BaZnSn2F8 (space group P-1) by r2SCAN+rVV10 => average Ba Bader charge 1.75 e, average Zn Bader charge 1.48 e, average Sn Bader charge 1.61 e, average F Bader charge -0.81 e
CrMnRhZn (space group F-43m, no. 216) by r2SCAN meta-GGA (remark: metallic, and in good metals electrons carry most of the heat) => Pugh's ratio B/G 2.26, compressional wave velocity 5.17 km s⁻¹, transverse wave speed c_T 2.73 km s⁻¹, mean acoustic wave velocity 3.05 km s⁻¹, Debye temperature 378 K, minimum phonon thermal conductivity 1.0 W/m·K
Er2MgSe4 (space group Fd-3m), Cr on Mg's site by r2SCAN+rVV10 with HSE06 band edges => ZPL energy for electron capture by the +1 charge state 1.47 eV, lattice reorganization energy λ (e⁻ capture, initial q = +1) 0.39 eV, average phonon energy ⟨ħω⟩ for electron trapping at a defect of charge +1 23 meV, Huang–Rhys factor (lower bound) for electron capture in the +1 charge state 17.0, classical barrier height E_b for radiationless electron capture at defect charge +1 0.73 eV, luminescence peak if a centre of charge +1 captures an electron radiatively 1.07 eV
Pt2SeI2 (space group I41/amd) by r2SCAN meta-GGA => crystallographic density D_x 6.89 g/cc, cohesion energy 3.53 eV/atom
SrInSi (space group P6_3/mmc, no. 194) by r2SCAN meta-GGA => electronic DOS at the Fermi energy 0.31 per eV per atom
chalcopyrite AgInTe2, Lu(In), 1/8 substitution by PET-OMAD-S (machine-learned potential) => substitutional energy -1.13 eV
Sc3Zn2Si3 (space group Cmcm, no. 63) by r2SCAN meta-GGA => electronic DOS at the Fermi energy 0.49 per eV per atom
BaNi4O8 (space group R-3m), (01-12) surface, ending in O over O and 2 Ni and, on the other side, ending in 2 O over BaNi2 by r2SCAN meta-GGA => average surface formation energy 0.73 J/m^2, mean direction-averaged surface stress (tensile positive) 2.0 N/m
K2AcBiS4 (space group P2/m, no. 10) by r2SCAN+rVV10 => bismuth electric field gradient (V_zz) -2.65 ×10²¹ V/m², EFG asymmetry parameter η at the Bi site 0.89, modulus of the bismuth nuclear quadrupole coupling e²Qq/h 27.1 MHz, highest nuclear quadrupole resonance frequency of bismuth 4.21 MHz, actinium electric field gradient (V_zz) 14.5 ×10²¹ V/m², EFG asymmetry parameter η at the Ac site 0.44
triclinic CaSi2O5 by r2SCAN meta-GGA => hole effective mass m_h* at 33° from [010] 2.1 m0, m_h at 34° to the (100) plane normal 4.3 m0, hole eff. mass (4° from ab-plane normal) 28 m0
HfNi2Si2 (space group I4/mmm, no. 139) by GGA-PBEsol => product of resistivity and electron mean free path along the c direction 7.138 10⁻¹⁶ Ω m²
Fm-3m ScS(100) on I4/mmm MoSi2(001) by r2SCAN+rVV10 => work of separation W_sep 1.84 J/m^2, shortest interatomic distance across the interface 2.70 Å, contact potential difference -1.69 eV
Pt7AlSn2 (space group I4/mmm) by r2SCAN meta-GGA => C11 241 GPa, C12 171 GPa, C13 157 GPa, C33 242 GPa, C44 57.4 GPa, C66 107 GPa
Sc2Pt4AlSi (space group Amm2, no. 38), (010) surface plane, slab thickness = 5.3 Å by GGA-PBEsol => E_vac − E_F 4.15 eV
SrSn5As4 (space group P2/m) by r2SCAN meta-GGA => formation energy from the elements -0.32 eV/atom
Na2ZnGeO4 (space group Pc) by r2SCAN shifted to the HSE06 gap => refractive index in the long-wavelength limit 1.66, ε_∞ 2.75, 589 nm refractive index 1.68, double refraction at long wavelengths 0.008, Δn at 589 nm 0.009, V-number 37
CsPbCO3F (space group P-6m2, no. 187) by PBEsol+SOC => lowest optical phonon frequency at Γ (imaginary shown as negative) -83.92 cm-1
MnSn(PO4)2 (space group P2_1/m, no. 11), at 300 kelvin by r2SCAN+U => frequency below which phonons contribute 50% of κ_L in 100 nm grains 70 cm-1, frequency below which phonons contribute 90% of κ_L in 100 nm grains 169 cm-1
Cd4BeSe5 (space group I-4, no. 82), electrons as charge carriers by r2SCAN + spin-orbit coupling => thermoelectric power at 600 K and a carrier density of 1e+18 cm⁻³ -327 μV/K, thermoelectric power at 600 K and a carrier density of 1e+19 cm⁻³ -149 μV/K, thermoelectric power at 600 K and a carrier density of 1e+20 cm⁻³ -47 μV/K
Zr3PdPt2Zn2Al (space group Amm2, no. 38) by r2SCAN meta-GGA => Re ε_r at 633 nm wavelength 2.9, imaginary permittivity ε″ at 633 nm 29
MnCo2Sn3 (space group Cmmm, no. 65) by r2SCAN meta-GGA => largest magnetic moment from the spin density integrated over an atomic sphere 3.32 μ_B
Ag3BiSe3 (space group R3c, no. 161) by r2SCAN+rVV10 => energy separation between the two highest valence bands 1.03 eV
CaNi4Sb12 (space group Im-3, no. 204) by r2SCAN meta-GGA => Ca 3d projected DOS at the Fermi level (states/eV per Ca atom) 0.32, Ni 3d projected DOS at the Fermi level (states/eV per Ni atom) 0.81, Sb 5s projected DOS at the Fermi level (states/eV per Sb atom) 0.11, Sb 5p projected DOS at the Fermi level (states/eV per Sb atom) 0.46
α-Al(111)/α-BiNbO4(010) interface by r2SCAN+rVV10 (remark: this method failed a lab check: work of separation) => work of separation W_sep 0.789 J/m^2